Computed values

| Formula | Symmetry | Functional | Remark | Result |
|---|---|---|---|---|
| La4 P2 Sb1 Te1 | P2/m, No. 10 | PBEsol | - | cell volume (Z = 1) 237.6 Å³ |
| Ir2 Pd2 S5 | P-1, No. 2 | r²SCAN+rVV10 | - | cell volume (Z = 6) 936.4 Å³ |
| scandia (Sc₂O₃) | C2/m, No. 12 | MACE-MPA-0 (machine-learned potential) | - | cell volume 247.3 Å³; number of atoms in the cell 20 |
| Au1 Si3 Sr1 | I4mm, No. 107 | LDA | - | cell volume (Z = 2) 187.0 Å³ |
| Co1 W1 | Pm-3m, No. 221 | PET-OMat-S (machine-learned potential) | - | cell volume 27.15 Å³; number of atoms in the cell 2; volume per atom 13.57 Å³ |
| TlOCl | Pmmn | rev-vdW-DF2 | - | cell volume 128.4 Å³; number of formula units Z 2 |
| Ba4 Ca1 O6 Sr1 | C2/m, No. 12 | PBEsol | - | cell volume (Z = 2) 451.4 Å³ |
| La5PdAg2 | Pbam | r2SCAN | - | cell volume (16 atoms) 476.2 Å³ |
| As4 Hf1 Mg2 Si1 | I-4, No. 82 | SevenNet-l3i5 (machine-learned potential) | - | cell volume (Z = 2) 419.6 Å³; volume per atom 26.22 Å³ |
| BaIn2HfO6 | P4/mmm | MACE-MPA-0 (machine-learned potential) | - | cell volume 141.6 Å³; number of formula units Z 1 |
| Ru2Br5Cl13 | P1 | r²SCAN+rVV10 | - | cell volume (20 atoms) 643.6 Å³ |
| Ca2 Sr1 Zn3 | P4/mmm, No. 123 | r2SCAN | - | cell volume 156.1 Å³; number of formula units Z 1 |
| Li4 Mn5 O16 Sn3 | Cm, No. 8 | PBE+U | - | cell volume (56 atoms) 638.4 Å³; volume per atom 11.40 Å³ |
| Co1 Si2 Ti1 Zr1 | C2/m, No. 12 | PET-OMat-S (machine-learned potential) | - | cell volume 298.9 Å³; number of atoms in the cell 20 |
| potassium lutetium tetrafluoride (KLuF₄) | R-3m, No. 166 | MACE-MPA-0 (machine-learned potential) | - | cell volume (hexagonal axes) 284.6 Å³; number of formula units Z 3; volume per atom 15.81 Å³ |
| C1 N1 Nb2 V2 | P3m1, No. 156 | r2SCAN | - | cell volume (Z = 1) 73.84 Å³ |
| Cs1 K1 Se3 | Cmc2₁, No. 36 | r²SCAN+rVV10 | - | cell volume (20 atoms) 668.8 Å³; volume per atom 33.44 Å³ |
| C₁₃H₁₁N₃O₅ | P2₁, No. 4 | r²SCAN+rVV10 | - | cell volume (64 atoms) 600.3 Å³ |
| claudetite (As2O3) | P21/c | r²SCAN0 | - | cell volume (20 atoms) 324.4 Å³ |
| rock-salt YAs | Fm-3m | PBEsol | - | cell volume 189.9 Å³; number of atoms in the cell 8 |
| O2 Zn3 | P4₂/mcm, No. 132 | r2SCAN | - | cell volume (Z = 2) 203.7 Å³ |
| Ge7 S6 Se1 | R-3, No. 148 | PBEsol | - | cell volume (hexagonal axes, Z = 3) 812.1 Å³; volume per atom 19.34 Å³ |
| F2 Ni1 O2 Tl1 | P2₁/m, No. 11 | PBE+U | - | cell volume (Z = 2) 147.7 Å³ |
| D024 TiPd3 | P63/mmc | rev-vdW-DF2 | - | cell volume (Z = 4) 237.0 Å³ |
| monticellite (CaMgSiO4) | Pnma | r2SCAN | - | cell volume (28 atoms) 339.9 Å³ |
| Al1 Ga2 Ti1 | I4/mmm, No. 139 | PET-OMat-S (machine-learned potential) | - | cell volume 125.9 Å³; number of formula units Z 2 |
| Al1 La1 | Cmcm, No. 63 | LDA | - | cell volume (16 atoms) 395.7 Å³ |
| In4SnS4 | Pa-3 | HSEsol | - | cell volume (72 atoms) 1896 Å³ |
| Bi1 P2 S2 Sb1 | P1, No. 1 | MACE-MPA-0+D3(BJ) (machine-learned potential) | doubtful: it relaxed to a cell whose proportions differ from the given one's by over 8% | cell volume (6 atoms) 145.5 Å³ |
| Br2 Cd1 Cl2 Rb2 | I4/mmm, No. 139 | r2SCAN | - | cell volume (14 atoms) 467.4 Å³; volume per atom 33.39 Å³ |
| ordered K₁.₅Na₁.₅H₂F | Cm, No. 8 | SevenNet-0 (machine-learned potential) | - | cell volume (24 atoms) 433.6 Å³ |
| Pd5 Sb1 Y1 | P4/mmm, No. 123 | r2SCAN | - | cell volume 126.6 Å³; number of atoms in the cell 7 |